DFT results

| Compound | Symmetry | Case | Method | Remark | Result |
|---|---|---|---|---|---|
| BiCu2Sn4 | R-3m | - | HSE06 hybrid DFT | - | lowest zone-center optical phonon frequency (negative if imaginary) 40.96 cm-1 |
| ZnAl2SeTe3 | P1 | - | DFT (PBEsol) | - | lowest zone-center optical phonon frequency (negative if imaginary) 62.13 cm-1 |
| LaHgSi | I4$_{1}$md, tetragonal | - | PET-OMAD-S (machine-learned potential) | - | lowest zone-center optical phonon frequency (negative if imaginary) -47.99 cm-1 |
| Pt$_{3}$TeS$_{5}$ | Cm, monoclinic | uniaxial strain ε = -1.5% along [010] | rVV10 | - | lowest zone-center optical phonon frequency (negative if imaginary) 55.35 cm-1 |
| tetragonal diplatinum silicide | - | - | DFT-LDA | - | lowest zone-center optical phonon frequency (negative if imaginary) 137.0 cm-1 |
| Ti5Ga | Cmmm | +3% uniaxial strain along [001], other dimensions held | SevenNet-0 (machine-learned potential) | doubtful: it relaxed to a cell whose proportions differ from the given one's by over 8% | lowest zone-center optical phonon frequency (negative if imaginary) 74.86 cm-1 |
| Nb$_{4}$Mn$_{4}$Ni$_{4}$GaSi$_{3}$ | P$\bar{4}$3m, cubic | - | r2SCAN meta-GGA | doubtful | lowest zone-center optical phonon frequency (negative if imaginary) 118.5 cm-1 |
| NiAs-type aluminum arsenide | - | uniaxial strain ε = -1% along [0001] | DFT (PBEsol) | - | lowest zone-center optical phonon frequency (negative if imaginary) 161.5 cm-1 |
| ordered Hf$_{0.5}$Zr$_{0.5}$O$_{2}$ | P2/c, monoclinic | - | DFT (PBEsol) | - | lowest zone-center optical phonon frequency (negative if imaginary) 110.5 cm-1; mean phonon thermal conductivity κ$_{ph}$ at a temperature of 300 K 10.64 W/(m·K); mean phonon thermal conductivity κ$_{ph}$ at room temperature, excluding phonon-isotope scattering 10.69 W/(m·K) |
| BaMgS$_{2}$O$_{8}$ | R$\bar{3}$, rhombohedral | - | r2SCAN meta-GGA | - | lowest zone-center optical phonon frequency (negative if imaginary) 97.23 cm-1; κ$_{lat}$ ⊥ c at room temperature 3.127 W/(m·K) |
| Ta2Mo2CN3 | Pmm2 | - | MACE-MPA-0 (machine-learned potential) | - | lowest zone-center optical phonon frequency (negative if imaginary) 88.31 cm-1 |
| Zr4AgGa | I422 | -0.8% uniaxial strain along [100] | r2SCAN meta-GGA | - | lowest zone-center optical phonon frequency (negative if imaginary) 99.57 cm-1 |
| Ti$_{2}$SiC | P4/mmm, tetragonal | uniaxial strain ε = -0.5% along [100] | HSE06 hybrid DFT | - | lowest zone-center optical phonon frequency (negative if imaginary) -75.90 cm-1 |
| ScGaAl$_{2}$O$_{6}$ | R3m, rhombohedral | - | DFT (PBEsol) | - | lowest zone-center optical phonon frequency (negative if imaginary) 112.6 cm-1; average electronic part of the relative permittivity 3.955; long-wavelength refractive index n$_{∞}$ averaged over polarisation directions 1.989; Δn (n$_{e}$ − n$_{o}$) -0.056 |
| Mg3BN3 | P4/mmm | at 15 GPa | DFT (PBEsol) | - | lowest zone-center optical phonon frequency (negative if imaginary) 140.3 cm-1 |
| FePt$_{3}$ | I4/mmm, tetragonal | - | r2SCAN meta-GGA | - | lowest zone-center optical phonon frequency (negative if imaginary) 96.45 cm-1 |